r2SCAN+D3(BJ)-ATM run on CaSiF6 (space group R-3) finished: volume of the unit cell (hexagonal axes) = 308.8 Å³, number of formula units Z = 3, volume per atom = 12.87 Å³
PET-OMat-S (machine-learned potential) run on YGa3N4 (yttrium gallium nitride) (space group Pm) finished: volume of the unit cell (8 atoms) = 106.5 Å³, volume per atom = 13.31 Å³
r2SCAN run on Th-Au compound ThAu (space group Cmcm) finished: volume of the unit cell = 208.5 Å³, number of atoms in the cell = 8
LDA run on B2AsSb (space group R3m) finished: volume of the unit cell (hexagonal axes, 12 atoms) = 185.1 Å³